Calculated properties

According to r2SCAN with HSE06 band edges, a vacant boron site in orthorhombic YWB4 (#55) (site 4h at 0.21 0.81 0.5, in the growth that favours it most) (remark: further charges may be stable) has a formation energy with Fermi level in mid gap of 2.21 eV.

According to r2SCAN meta-GGA, Li2Ag3NpS6 (C2/m) has an energy of formation of -0.82 eV per atom.

At the rVV10 level, Na2CdSTe (P3m1) (remark: without LO-TO splitting) shows a top optical phonon of 240 cm⁻¹.

At the r2SCAN meta-GGA level, beta-ZrSi (Cmcm) shows a mean phonon frequency (Zr) of 184 cm-1 and a mean phonon frequency (Si) of 323 cm-1.

At the HSE06 hybrid DFT level, cubic Ta2WIr (#225) shows an elastic constant C44 of 135.0 GPa, a Poisson's ratio (Hill average) of 0.297, a longitudinal speed of sound in a polycrystal of 4.955 km/s, a transverse speed of sound in a polycrystal of 2.664 km/s and an elastic Debye temperature of 349.2 K.

At the r2SCAN meta-GGA level, monoclinic NaNiMnTe3 (#11) shows a net moment of 0.43 μB per atom.

According to r2SCAN+rVV10 with HSE06 band edges, cubic RbF(100) on an orthorhombic Sc2Se3(001) substrate has a valence offset (film less substrate) of -4.55 eV and a conduction offset (film less substrate) of 1.95 eV.

At the r2SCAN meta-GGA level, Ba5In5Sn (P-6m2) shows a unscreened plasma energy of free electrons of 1.93 eV, a least unscreened plasma energy over polarisations of 1.67 eV, a lowest plasmon of 9.60 eV, a plasmonic quality −ε1/ε2 at 633 nm of 0.04, a sunlight absorbed by an opaque piece of 47 % and a daylight through a 10 nm film of 27 %.

According to r2SCAN+U, triclinic NbVF6 (#2) has an energy above hull of 5 meV/atom and a density of 3.70 g/cm³.

According to r2SCAN+rVV10, the (110) surface of FeCo2Pt3Ni2 (P4mm) (9.4 Å film) (remark: doubtful: it includes the strain energy of another functional's geometry) has a surface energy of 2.55 J/m².

According to r2SCAN+rVV10 with HSE06 band edges, tetragonal BiOCl(001) on a rhombohedral RbHoS2(10-11) substrate (remark: 4f levels left out) has a valence offset (film less substrate) of -2.88 eV.

According to r2SCAN meta-GGA, tetragonal CuAu2Zn (#123) has a resistivity times mean free path along worst axis of 10.2 ×10⁻¹⁶ Ω m².